- Mg2TiAu3 (space group P4/mmm): PBEsol (remark: other calculations of this phase find no net moment) net magnetisation per formula unit 0.70 μ_B
- cubic LaFeO3 (space group Pm-3m): r2SCAN+rVV10 (remark: another spin order may be lower) net magnetisation per formula unit 4.04 μ_B
- HfTiZr4In4 (space group P4/m): r²SCAN (remark: doubtful; another spin order may be lower) net magnetisation per formula unit 3.95 μ_B
- Be2FeO3 (space group Cm): r²SCAN net magnetisation per formula unit 0.00 μ_B
- Ni2Co2Te5 (space group P-1): r²SCAN net magnetisation per formula unit 0.00 μ_B
- NiO (space group R-3m): TM net magnetisation per formula unit 0.00 μ_B
- Fe3CuSb4Te4 (space group Pm): HISS (remark: not the ground state) net magnetisation per formula unit 8.98 μ_B
- LaRuMnSi2 (space group I-4m2): HSE06 net magnetisation per formula unit 2.79 μ_B
- AgUI6 (space group P-31m): r2SCAN+rVV10 net magnetisation per formula unit 0.00 μ_B
- Ca7Ta32VO88 (space group P312): r²SCAN (remark: the magnetic order is undecided) net magnetisation per formula unit 3.00 μ_B
- RuTeSe (space group P213): r2SCAN+rVV10 net magnetisation per formula unit 0.00 μ_B
- Th2CSe (space group R-3m): r2SCAN+rVV10 net magnetisation per formula unit 0.00 μ_B
- PtNi3 (space group P4/mmm): PBEsol net magnetisation per formula unit 2.10 μ_B
- TaMoO5 (space group C2/c): r2SCAN+U+rVV10 net magnetisation per formula unit 0.00 μ_B
- Co21Al2B6 (space group Fm-3m): r²SCAN net magnetisation per formula unit 26.04 μ_B
- LaNb3O9 (space group C2/m): r2SCAN+rVV10 net magnetisation per formula unit 0.00 μ_B
- Fe2V4O13 (space group P-4): r2SCAN+U net magnetisation per formula unit 0.00 μ_B
- FeCoPt2 (space group P4/mmm): PBE net magnetisation per formula unit 5.59 μ_B
- AgCo3CuAl3 (space group P4mm): r²SCAN (remark: another spin order may be lower) net magnetisation per formula unit 4.4 μ_B
- NaCl-type VH: r²SCAN net magnetisation per formula unit 0.13 μ_B
- NaTl2IrF6 (space group Fm-3m): r²SCAN net magnetisation per formula unit 0.00 μ_B
- CaGdPt2B2 (space group Pmc2_1): PBE+U net magnetisation per formula unit 0.00 μ_B
- Mg2HfTiN4 (space group P2/m): r2SCAN+rVV10 net magnetisation per formula unit 0.00 μ_B
- Ca2AsF3 (space group P222_1): r²SCAN net magnetisation per formula unit 0.00 μ_B
- Li4Fe3V3Sb2O16 (space group P1): r2SCAN+U net magnetisation per formula unit 9.00 μ_B
- NiPt (space group I4_1/amd): r²SCAN net magnetisation per formula unit 1.27 μ_B
- CoMnO3 (space group R3): PBEsol+SOC (remark: another spin order may be lower) net magnetisation per formula unit 2.00 μ_B
- ThGeS (space group P4/nmm): r2SCAN+rVV10 net magnetisation per formula unit 0.00 μ_B
- FeNiGe (space group Pnma): r²SCAN net magnetisation per formula unit 0.00 μ_B
- RuCoNiAl (space group F-43m): r²SCAN (remark: another spin order may be lower) net magnetisation per formula unit 2.74 μ_B
- Al2VO5 (space group Cmcm): N12 net magnetisation per formula unit 1.00 μ_B
- Li4BaZn4 (space group P-3m1): PBEsol net magnetisation per formula unit 0.00 μ_B